Computed values

According to r²SCAN, trigonal TlAgMgCdSe4 in P3m1 has a conventional cell volume (Z = 1) of 218.2 Å³ and a volume per atom of 27.27 Å³.

At the r²SCAN level, tetragonal CePO4 in I41/a shows a conventional cell volume (24 atoms) of 290.4 Å³.

According to HSE06, LaYPt2 in Amm2 has a conventional cell volume of 189.6 Å³ and a number of atoms in the cell of 8.

At the r2SCAN+rVV10 level, monoclinic KSr2NpBr8 in P2/m shows a conventional cell volume of 446.3 Å³ and a number of atoms in the cell of 12.

At the LDA level, rhombohedral NaYIn2I6 in R3 shows a conventional cell volume (hexagonal axes, 30 atoms) of 1156 Å³.

At the MACE-MPA-0 (machine-learned potential) level, Ga2PBi in R3m shows a conventional cell volume (hexagonal axes, Z = 3) of 321.1 Å³.

According to r²SCAN, hexagonal Zr5Sn3 in P63/mcm has a conventional cell volume (16 atoms) of 364.5 Å³ and a volume per atom of 22.78 Å³.

According to PET-OMat-S (machine-learned potential), hexagonal CsYO2 in P63/mmc has a conventional cell volume of 150.6 Å³, a number of formula units Z of 2 and a volume per atom of 18.82 Å³.

According to r²SCAN, monoclinic NaHoP4O12 in P21/c has a conventional cell volume of 898.6 Å³ and a number of atoms in the cell of 72.

At the r2SCAN+rVV10 level, orthorhombic LiAlS3O6Cl4 in Pnma shows a conventional cell volume (60 atoms) of 1182 Å³.

At the r²SCAN level, orthorhombic Hf2TaNbGe2 in Immm shows a conventional cell volume of 218.9 Å³ and a number of formula units Z of 2.

At the HSE06 level, chalcostibite CuSbS2 in Pnma shows a conventional cell volume of 336.7 Å³ and a number of formula units Z of 4.

According to SevenNet-l3i5 (machine-learned potential), rhombohedral SnSi4C5 in R3m has a conventional cell volume (hexagonal axes) of 348.0 Å³ and a number of formula units Z of 3.

According to PBEsol, Mo2N in R-3m has a conventional cell volume (hexagonal axes) of 105.9 Å³ and a number of formula units Z of 3.

At the PBEsol level, rhombohedral HoCsSe2 in R-3m shows a conventional cell volume (hexagonal axes, Z = 3) of 374.4 Å³.

According to r²SCAN, monoclinic Ca2ThPuN4 in P2/m has a conventional cell volume (8 atoms) of 127.9 Å³.